Computed values

Calculations on the 121Sb Mössbauer spectrum of MgSbO2Br (space group P21/m, #11) with r2SCAN+rVV10 yield a δ(Sb) relative to InSb of -5.88 mm/s, a Sb Mössbauer quadrupole coupling constant e²qQ of 12.70 mm/s, an electric field gradient (EFG) Vzz at antimony nuclei of -29.0 ×10²¹ V/m² and a Sb-site field-gradient asymmetry parameter of 0.21.

With r2SCAN+rVV10, we obtain for the 121Sb Mössbauer spectrum of BaPdSb (space group I41md, #109) a δ(Sb) relative to InSb of 1.06 mm/s, a Sb Mössbauer quadrupole coupling constant e²qQ of 3.63 mm/s, an electric field gradient (EFG) Vzz at antimony nuclei of -8.28 ×10²¹ V/m² and a Sb-site field-gradient asymmetry parameter of 0.33.

Calculations on the 121Sb Mössbauer spectrum of Li2InSbBr6 (space group R-3, #148) with r2SCAN+rVV10 yield a δ(Sb) relative to InSb of -9.73 mm/s, a Sb Mössbauer quadrupole coupling constant e²qQ of -0.58 mm/s, an electric field gradient (EFG) Vzz at antimony nuclei of 1.32 ×10²¹ V/m² and a Sb-site field-gradient asymmetry parameter of 0.00.

With r2SCAN+rVV10, we obtain for the 121Sb Mössbauer spectrum of BaIn2Sb (space group P4mm, #99) a δ(Sb) relative to InSb of 0.04 mm/s, a Sb Mössbauer quadrupole coupling constant e²qQ of -1.97 mm/s, an electric field gradient (EFG) Vzz at antimony nuclei of 4.50 ×10²¹ V/m² and a Sb-site field-gradient asymmetry parameter of 0.00.